First-principles data

Na2PtH4 (#139); DFT-HSE06; calculated Eg^dir: 3.24 eV; bandgap calculated with spin–orbit coupling (SOC): 2.95 eV; calculated lowest direct energy gap with spin–orbit effects: 2.95 eV
CsRb(N3)2 (I422); DFT-HSE06; calculated Eg^dir: 5.51 eV; bandgap calculated with spin–orbit coupling (SOC): 5.51 eV